DFT results

Formula, Symmetry, System, Method, Remark, 0–0 transition energy for hole capture starting from charge state -1 [eV], Structural relaxation energy after a defect of charge -1 captures a hole [eV], Mean phonon energy ħω for hole capture at q = -1 [meV], Lower bound to the Huang-Rhys S factor for hole capture at a centre in charge state -1, Classical energy barrier for hole capture by multiphonon emission at charge -1 [eV], "E_em (radiative h⁺ capture, initial charge -1) [eV]"
orthorhombic CoSbS3, Pnma, "S vacancy defect, Wyckoff 4c, x = 0.28, y = 0.25, z = 0.21", r²SCAN with HSE06 band edges, further charges may be stable, 0.78, 0.16, 29, 5.5, 0.62, 0.63
monoclinic Ti2RbBr9, P2/c, vanadium substitutional on Ti, r²SCAN+rVV10 with HSE06 band edges, -, 1.75, 0.39, 26, 14.9, 1.16, 1.35